Computed values

DFT-r2SCAN run on Cu2Zn0.75Mn0.25SiS4 (Pmn2_1), configurationally random alloy finished: formation energy from the elements = -0.69 eV atom⁻¹
r2SCAN shifted to the HSE06 gap run on K2Sn(NH2)6 (R-3) finished: zero-frequency electronic refractive index = 1.61, electronic dielectric constant = 2.61, RI at 589 nm = 1.64, Δn(λ → ∞) = 0.037, birefringence at 589 nm = 0.048, reciprocal dispersive power = 34
r2SCAN+rVV10 run on NiBi4 (P4/nbm) finished: EFG tensor eigenvalue V_zz for Ni = -2.70 ×10²¹ V/m², η_Q(Ni) = 0.00, magnitude of the Ni quadrupole coupling constant = 10.6 MHz, highest pure quadrupole resonance frequency of nickel = 5.30 MHz, EFG tensor eigenvalue V_zz for Bi = -13.2 ×10²¹ V/m², η_Q(Bi) = 0.92
DFT-r2SCAN run on NpNi4Au (F-43m) finished: energy above the ground-state hull = 0.0 meV/atom, cohesion energy = 4.68 eV atom⁻¹, density ρ = 13.34 g/cc, ΔH_f (incl. SOC) = -0.300 eV atom⁻¹
DFT-r2SCAN run on Hf2TiZn (P4/mmm) finished: unscreened Drude ħω_p = 3.15 eV, minimum unscreened plasma energy over polarizations = 3.00 eV, lowest plasmon excitation energy = 16.01 eV, solar absorptance α_s (opaque) = 46 %, visible light transmittance of a 10 nm film = 25 %, spectral width of the indefinite-permittivity range = 0.00 eV
DFT-r2SCAN run on Sc2RhPt9 (P4/mmm) finished: ρλ figure of merit along the worst transport axis = 20.5 ×10⁻¹⁶ Ω m², transport spin polarization P_t = 7 %
r2SCAN+rVV10 run on cubic ZnS(110)/rhombohedral GeSb2Te4(0001) interface finished: work of separation (WoS) = 0.27 J/m2, d_min (film–substrate) = 3.40 Å, interfacial dipole = 0.29 eV
r2SCAN+rVV10 run on Cu(001)/TaN-terminated TaN(0001) (ε-TaN type) finished: interfacial cleavage energy = 2.30 J/m2, work of adhesion W_ad (at most 2γ_metal) = 2.30 J/m2, Young–Dupré contact angle = 82.1 °, separation between the metal and substrate slabs = 1.99 Å